Computed values

BaCaBiBr in R-3m by r2SCAN+rVV10 shifted to the HSE06 gap → ordinary-ray index of refraction at a wavelength of 589 nm 2.82, refractive index along the c axis at 589 nm 2.72
In₃PtPdTi₃ in P6̄, No. 174 by r2SCAN → electronic density of states at the Fermi level N(EF) 0.39 per eV per atom
CoMoSeO6 in P21212 by r2SCAN+U+rVV10 and HSE06 (remark: has imaginary modes) → electronic dielectric constant 4.40, refraction index 2.10, birefringence magnitude 0.267, below-gap reflectance 0.126, optical polarizability 13.9 Å³ per formula unit, highest polar LO phonon frequency 1008 cm-1
WMoS4 in Cm, sheet, 1 layer by HSE12s → valence band maximum below the vacuum level 6.22 eV